alpha-NbPd$_{3}$
functional: r²SCAN
energy above hull: 0.0 meV/atom
cohesive energy: 5.12 eV/atom
states at Fermi level: 0.46 per eV per atom
unenhanced Sommerfeld coefficient: 4.32 mJ/(mol K²)
density: 11.21 g/cm³

Y$_{2}$CoPt$_{3}$Ge$_{4}$ [P$\bar{4}$m2]
functional: r²SCAN
energy above hull: 13 meV/atom
cohesive energy: 5.41 eV/atom
states at Fermi level: 0.44 per eV per atom
unenhanced Sommerfeld coefficient: 10.4 mJ/(mol K²)
density: 10.31 g/cm³
formation energy with spin-orbit coupling: -0.845 eV/atom